Computed values

We ran r2SCAN+D4 on rhombohedral BiSbTe3 (space group R3m) and found that its interlayer sliding barrier is 2.36 meV Å⁻² and its barrier height for layer gliding (at the higher-barrier gap where there are two) is 2.36 meV Å⁻². We ran r2SCAN+rVV10 on monoclinic CrTeSe4 (space group P2/c) and found that its interlayer sliding barrier is 2.67 meV Å⁻² and its barrier height for layer gliding (at the higher-barrier gap where there are two) is 2.67 meV Å⁻². We ran r2SCAN+rVV10 on trigonal Y2CI2 (space group P-3m1) and found that its interlayer sliding barrier is 1.04 meV Å⁻² and its barrier height for layer gliding (at the higher-barrier gap where there are two) is 1.04 meV Å⁻². We ran r2SCAN+U+rVV10 on monoclinic V2AlF12 (space group P21) and found that its interlayer sliding barrier is 1.18 meV Å⁻² and its barrier height for layer gliding (at the higher-barrier gap where there are two) is 1.20 meV Å⁻².